Within HSE06 + SOC, holes in the valence band of magnesium tin silicide Mg6Sn2Si (space group Immm, No. 71) is found to have a thermoelectric power (TEP) at 900 K with doping of 1e+18 per cubic centimetre of -105 uV/K, a thermoelectric power (TEP) at 900 K with doping of 1e+19 per cubic centimetre of -17 uV/K, a thermoelectric power (TEP) at 900 K with doping of 1e+20 per cubic centimetre of 216 uV/K and a thermoelectric power (TEP) at 900 K with doping of 1e+21 per cubic centimetre of 96 uV/K.
Within HSE, the strontium copper silicide SrCu6Si2 (space group P4/mmm, No. 123) is found to have a theoretical VBM–CBM gap of 0.0 eV.
A neutral scandium-site vacancy in scandium zirconium selenide ScZr4Se8 (space group R-3m, No. 166) (Sc-rich) was studied in r²SCAN, where its ΔEf equals 2.7 eV.
Sr3CaRh6Zn2 intermetallic (space group R3m, No. 160) was studied in rev-vdW-DF2, where its theoretical VBM–CBM gap equals 0.0 eV.
ErNiAl2 (space group Cmcm) was studied in r²SCAN, where its per-atom electron population of the occupied Er(5d) states equals 2.2, its occupied Er 5d band centre relative to EF equals -2.31 eV, its per-atom electron population of the occupied Ni(3d) states equals 8.9, its occupied Ni 3d band centre relative to EF equals -2.20 eV, its per-atom electron population of the occupied Al(3p) states equals 2.3 and its occupied Al 3p band centre relative to EF equals -2.92 eV.
the rubidium thallium lead chloride Rb2Tl2PbCl6 (space group C2/m, No. 12) was studied in r2SCAN+rVV10, where its energy above the convex hull equals 58 meV atom⁻¹, its cohesive energy (E_coh) equals 3.20 eV per atom, its D_calc equals 4.37 g/cm³ and its heat of formation with spin-orbit effects included equals -1.567 eV per atom.
Within r2SCAN shifted to the HSE06 gap, Gd2Zn2SbAsO2 (space group P4mm, No. 99) is found to have a no(589 nm) of 3.90 and a refractive index nc at 589 nm of 3.59.
Within r²SCAN, KNdPdO3 (space group C2/m) (at 300 K) is found to have a median free path of the heat carriers of 35 nm, a median phonon group velocity (heat-carrying modes) of 3.0 km/s and a median τph (heat carriers) of 11 ps.